First-principles data

Within r2SCAN meta-GGA, CSi2 [P2/m] is found to have a unit cell volume (12 atoms) of 154.9 Å³ and a volume per atom of 12.91 Å³.